crystal & space group & case & theory & result \\
\hline
Na3AuO2 & P42/mnm & electrons & HSE06 + spin-orbit coupling & Seebeck coefficient at 600 K and a carrier concentration of 1e+18 cm⁻³ -646 μV K⁻¹; Seebeck coefficient at 600 K and a carrier concentration of 1e+19 cm⁻³ -448 μV K⁻¹; Seebeck coefficient at 600 K and a carrier concentration of 1e+20 cm⁻³ -260 μV K⁻¹; Seebeck coefficient at 600 K and a carrier concentration of 1e+21 cm⁻³ -120 μV K⁻¹ \\
InAl3N4 & R3m & - & r2SCAN meta-GGA & lowest optical-branch frequency at the BZ center (negative for an imaginary mode) 94.02 1/cm; average lattice thermal conductivity at 300 K 83.22 W/(m K); κL (⊥ c, 300 K) 110.6 W/(m K); orientation-averaged phonon thermal conductivity at 300 K for isotopically pure material 83.67 W/(m K) \\